Simulation summary

Task: estimate the TPSS result for L21 MnCo2Si.
Answer: net moment m per formula unit 5.0 Bohr magnetons

Q: What does HSE06 hybrid DFT give for Cs2 I4 Nd2 O6 Se1 Te1 [P21/m] (remark: 4f moments left out)?
A: The net moment m per formula unit is 0.00 Bohr magnetons.

Q: What does r2SCAN meta-GGA give for Co4 Fe1 Ge2 Ti1 [I41/amd]?
A: The net moment m per formula unit is 8.0 Bohr magnetons.

Q: What does r²SCAN+SOC give for Ag3 As2 Ce1 [P-3m1] (remark: another spin order may be lower)?
A: The net moment m per formula unit is 0.97 Bohr magnetons.

Task: estimate the r2SCAN meta-GGA result for Br3 Cl9 Cs4 Sn2 [Cm].
Answer: net moment m per formula unit 0.00 Bohr magnetons

Task: estimate the HSE06 hybrid DFT result for Hf3TiO8 [I-42m].
Answer: net moment m per formula unit 0.00 Bohr magnetons

Q: What does r²SCAN+rVV10 give for KBa4As3O [I4/mcm]?
A: The net moment m per formula unit is 0.00 Bohr magnetons.

Q: What does r2SCAN meta-GGA give for Ga5 Ni6 Zn1 [P6/mmm]?
A: The net moment m per formula unit is 0.00 Bohr magnetons.